DFT results

calcium oxide (CaO) (space group No. 194) by PET-OMAD-S (machine-learned potential) -> S_298.15 40.54 J/(mol K); vs observed: CaO (Fm-3m): standard entropy 9.5 cal/(mol K) (298 K, heat capacity measurements)
Hf2TiTaAl3 intermetallic (space group No. 183) by first-order quasi-harmonic phonons in HSE06 (with r2SCAN's k-mesh correction) -> HSE06 direction-averaged linear CTE at 300 K 7.5 ppm/K, mean αL (HSE06, 300–1000 K) 8.0 ppm/K, average Grüneisen parameter at 300 K (HSE06) 1.43, (∂P/∂T)_V at 300 K (HSE06) 3.05 MPa/K, KR (300 K, HSE06) 133.6 GPa, specific heat at constant pressure at 300 K calculated with HSE06 161.7 J/(mol K)
sodium tin antimonide (NaSn2Sb2) (space group No. 166) by r2SCAN+rVV10 -> ΔE_hull 6 meV atom⁻¹, atomization energy per atom 2.93 eV per atom, electronic density of states at the Fermi level N(EF) 0.45 per eV per atom, band value of the electronic specific heat coefficient 5.35 mJ/(mol K²), density ρ 5.54 g cm⁻³, heat of formation with spin-orbit effects included -0.201 eV per atom
yttrium molybdenum chromium carbide (Y2MoCrC3) (space group No. 8) by DFT-r2SCAN -> ΔE_hull 30 meV atom⁻¹, atomization energy per atom 6.11 eV per atom, electronic density of states at the Fermi level N(EF) 0.41 per eV per atom, band value of the electronic specific heat coefficient 6.72 mJ/(mol K²), density ρ 6.02 g cm⁻³
Fe3NiRh12 intermetallic (space group No. 123) by DFT-r2SCAN -> ΔE_hull 27 meV atom⁻¹, atomization energy per atom 5.31 eV per atom, electronic density of states at the Fermi level N(EF) 0.92 per eV per atom, band value of the electronic specific heat coefficient 34.6 mJ/(mol K²), density ρ 11.33 g cm⁻³
Ni2Cu8Au intermetallic (space group No. 12) by DFT-r2SCAN -> ΔE_hull 32 meV atom⁻¹, atomization energy per atom 3.97 eV per atom, electronic density of states at the Fermi level N(EF) 0.42 per eV per atom, band value of the electronic specific heat coefficient 11.0 mJ/(mol K²), density ρ 10.51 g cm⁻³, heat of formation with spin-orbit effects included 0.013 eV per atom
OsFeP2 (space group Pmc21) by PBEsol+DMFT -> Sommerfeld coefficient γ 3.972 mJ/(mol K²)
Fe2AuAl3 intermetallic (space group No. 123) by DFT-r2SCAN -> ΔE_hull 119 meV atom⁻¹, atomization energy per atom 4.16 eV per atom, electronic density of states at the Fermi level N(EF) 0.47 per eV per atom, band value of the electronic specific heat coefficient 6.72 mJ/(mol K²), density ρ 8.09 g cm⁻³, heat of formation with spin-orbit effects included -0.243 eV per atom
TiNiZn2 (space group F-43m) by DFT-r2SCAN -> ΔE_hull 22 meV atom⁻¹, atomization energy per atom 3.38 eV per atom, electronic density of states at the Fermi level N(EF) 0.42 per eV per atom, band value of the electronic specific heat coefficient 3.96 mJ/(mol K²), density ρ 7.51 g cm⁻³
Sr2CaO3 (space group P-3m1) by DFT-PBEsol -> Cp (300 K) 135.12 J/(mol K), S_298.15 151.32 J/(mol K), long-wavelength refractive index n∞ averaged over polarisation directions 1.974, Δn (ne − no) 0.002
silver zinc iridium fluoride (AgZnIrF6) (space group No. 163) by DFT-r2SCAN -> S_vib(50 K) 34.2 J/(mol K), S_vib(100 K) 87.3 J/(mol K), S_vib(200 K) 180.9 J/(mol K), S_vib(298 K) 252.9 J/(mol K), S_vib(600 K) 396.9 J/(mol K), S_vib(1000 K) 508.5 J/(mol K)
delta′-SrSiO3 (space group No. 14) by r2SCAN, harmonic -> high-to-low edge ratio of the lowest-lying vibrational band gap at the r2SCAN level (1 if no gap opens) 1.04, r2SCAN ZPE 80.5 meV atom⁻¹, lattice vibrational entropy (r2SCAN, T = 298 K) 95.0 J/(mol K); vs observed: SrSiO3 (C2/c): standard entropy 96.6 J/(mol K) (298 K)
GdCu2Zn3 intermetallic (space group No. 191) by DFT-r2SCAN -> ΔE_hull 0.0 meV atom⁻¹, atomization energy per atom 3.02 eV per atom, electronic density of states at the Fermi level N(EF) 0.46 per eV per atom, band value of the electronic specific heat coefficient 6.54 mJ/(mol K²), density ρ 8.41 g cm⁻³
AgZn2Al3 intermetallic (space group No. 36) by DFT-r2SCAN -> ΔE_hull 87 meV atom⁻¹, atomization energy per atom 2.70 eV per atom, electronic density of states at the Fermi level N(EF) 0.21 per eV per atom, band value of the electronic specific heat coefficient 2.94 mJ/(mol K²), density ρ 5.23 g cm⁻³
iron germanide (Fe7Ge4) (space group No. 187) by DFT-r2SCAN -> ΔE_hull 108 meV atom⁻¹, atomization energy per atom 4.34 eV per atom, electronic density of states at the Fermi level N(EF) 0.46 per eV per atom, band value of the electronic specific heat coefficient 11.9 mJ/(mol K²), density ρ 7.84 g cm⁻³
Ge3 S4 Sr1 (space group No. 6) by DFT-r2SCAN -> S_vib(50 K) 35.2 J/(mol K), S_vib(100 K) 98.4 J/(mol K), S_vib(200 K) 202.4 J/(mol K), S_vib(298 K) 274.4 J/(mol K), S_vib(600 K) 408.8 J/(mol K), S_vib(1000 K) 509.6 J/(mol K)